DFT results

crystal & symmetry & case & functional & remark & result \\
\hline
Sr₃MnAs₃ & Pnma & T/K = 300 & r²SCAN+rVV10 & metallic, and in good metals electrons carry most of the heat; the lattice part leaves out scattering by electrons, so may be too high & lattice thermal conductivity within one 100 nm grain (a) 0.74 W/(m K); lattice thermal conductivity within one 100 nm grain (b) 1.9 W/(m K); lattice thermal conductivity within one 100 nm grain (c) 0.94 W/(m K) \\
Mn4Ni3CuAs4 & P-43m & - & DFT-r2SCAN & - & largest atomic moment 3.86 μB; magnetisation 1.09 T; size of the spin polarisation at Fermi level 92 %; lead of parallel spins over the best other order 157 meV per magnetic atom \\
KGaSe₂ & C2/c & - & r²SCAN+rVV10 & - & electron density of states mass 0.25 m_e; effective density of conduction states at 300 K 3.1e+18 per cm³; distance to the next conduction band 0.32 eV; hole mass 1.6 m_e; hole density of states mass 3.1 m_e; effective density of valence states at 300 K 1.4e+20 per cm³ \\
Pt₄Zn & I4/m & - & DFT-r2SCAN & - & states at Fermi level with spin-orbit coupling 0.91 per eV per atom; cohesive energy with spin-orbit coupling 4.66 eV/atom \\
ordered Hg₀.₂₅Zn₀.₇₅Se & Pmn2₁ & Fe at the Zn position (FeZn), at (0, 0.83, 0.49) on Wyckoff site 2a, growth optimized to form this defect & r²SCAN+rVV10 with HSE06 band edges & further charges may be stable & formation energy with Fermi level in mid gap 0.30 eV \\
LaNbSn & P4/nmm & - & DFT-r2SCAN & - & permittivity at 633 nm (ε1) 6.4; permittivity at 633 nm (ε2) 22 \\
LuHPo & P-6m2 & - & DFT-r2SCAN & - & mean Bader charge (Lu) 1.77 e; mean Bader charge (H) -0.67 e; mean Bader charge (Po) -1.09 e \\
Mg₆RhGa₂ & P6̄2m & - & DFT-r2SCAN & - & field gradient Vzz (Ga) 7.31 ×10²¹ V/m²; field gradient's asymmetry (Ga) 0.00; quadrupole coupling size (Ga) 30.2 MHz; highest NQR line (Ga) 15.1 MHz \\